First-principles data

PBEsol run on Heusler MnNi2Sn finished: unit cell volume = 211.8 Å³, number of atoms in the cell = 16
PET-OMat-S (machine-learned potential) run on MoV4 (space group P-1) finished: unit cell volume = 69.46 Å³, number of formula units Z = 1
PET-OMAD-S+D3(BJ) (machine-learned potential) run on alpha-zinc sulfate finished: unit cell volume = 268.3 Å³, number of formula units Z = 4
r2SCAN run on tetragonal Ag2AsS4Zn (space group #82) finished: unit cell volume (16 atoms) = 355.1 Å³
LDA run on rhombohedral AsBa6BiNa2O12 (space group #148) finished: unit cell volume (hexagonal axes, Z = 3) = 1049 Å³
MACE-MPA-0 (machine-learned potential) run on rhombohedral Cd2Mg2S3Te (space group #160) finished: unit cell volume (hexagonal axes) = 661.0 Å³, number of formula units Z = 3
r2SCAN+U run on CaMn7O12 (space group Im-3) finished: unit cell volume (40 atoms) = 403.2 Å³, volume per atom = 10.08 Å³
PBE run on triclinic Hf3Mg2O13Ta2 (space group #1) finished: unit cell volume = 223.8 Å³, number of formula units Z = 1
SevenNet-l3i5 (machine-learned potential) run on triclinic GeO8Si2Sn (space group #1) finished: unit cell volume (12 atoms) = 197.9 Å³
TPSS run on cubic AsCu3Se4 (space group #215) finished: unit cell volume (8 atoms) = 176.0 Å³
optB88-vdW run on rhombohedral B2NP (space group #160) finished: unit cell volume (hexagonal axes) = 106.8 Å³, number of atoms in the cell = 12
r2SCAN+rVV10 run on hexagonal MnMoRu6 (space group #187) finished: unit cell volume (8 atoms) = 109.0 Å³, volume per atom = 13.62 Å³